First-principles data

Formula  Space group  Theory  Conventional cell volume [Å³]  Number of atoms in the cell
Cd$_{3}$AsI$_{3}$  P3m1, trigonal  r2SCAN+rVV10  241.8  7